First-principles data

Formula  Space group  Theory  Result
HfInF6  Fm-3m  DFT-r2SCAN  average In Bader charge 1.71 e; average Hf Bader charge 2.92 e; average F Bader charge -0.77 e
SnPd5Ti6  Immm  DFT-r2SCAN  average Ti Bader charge 1.19 e; average Pd Bader charge -1.30 e; average Sn Bader charge -0.65 e